crystal, symmetry, case, functional, remark, surface energy per unit area [J/m2]
Sc5Au4In, P4/mmm, "(101) surface, 13.2 Å film", r2SCAN, -, 1.45
nitrogen(III) fluoride, I-43d, (411) surface, r²SCAN+rVV10, -, 0.07
BaAgGaGe2, I-4m2, "(100) surface, 9.2 Å film", PBEsol, -, 0.71
La4Au2Ag3, P-3m1, "(11-20) surface, 10.2 Å slab", PET-OMAD-S (machine-learned potential), -, 0.84
Tl3VO4, I-42m, (102) surface, r2SCAN, perhaps lowered by a distortion, 0.05
Ti2CoPd5, Pmmm, (001) surface, r2SCAN, -, 1.98
PdSn4, Ccce, "(110) surface, Sn termination above Sn and Pd", r2SCAN, -, 0.56
La5Ir4Sn10, P4/mbm, "(100) surface, half a plane of LaSn2 termination above Ir, Sn, La, Sn, Sn, La, Sn, Ir, Ir, Sn, La, Sn, Sn, La, Sn, Ir, LaSn2 and Ir", r2SCAN, -, 1.13
Ga2Ti7O6, C2/m, (20-1) surface, r2SCAN, -, 1.21
NaAgF4, I4/mcm, (112) surface, r2SCAN, -, 0.34
Pd5Au, C2/m, "(010) surface, 4.1 Å slab", optB88-vdW, doubtful: it includes the strain energy of another functional's geometry, 1.83
Sr6Nb2O11, P1, (001) surface, r2SCAN, may be polar, 1.22